[HSE03] Al3PtRu2 (Cmmm), under an applied pressure of 3 GPa: density of electronic states g(E) within roughly 0.2 eV on either side of the Fermi level = 0.161 states/eV per atom
[r2SCAN meta-GGA] ordered W0.875Mo0.125 (R-3m): shortest W–Mo bond length = 2.74 Å
[r2SCAN+rVV10] BaSnO3(100) with a PtAs2(100) overlayer: work of separation W_sep = 1.65 J m⁻², shortest interatomic distance across the interface = 1.81 Å, interfacial dipole = 1.05 eV
[r2SCAN+rVV10] AlBa2O6Ta (Fm-3m): ΔH_f = -3.38 eV atom⁻¹